Simulation summary

When W₄GaS₈ in F4̄3m is calculated with GFN1-xTB (tight binding), the cell volume is 930.3 Å³ and the number of atoms in the cell is 52.
We ran DFT (PBEsol) on NaKS in F-43m and found that its unit cell volume is 339.5 Å³ and its number of formula units Z is 4.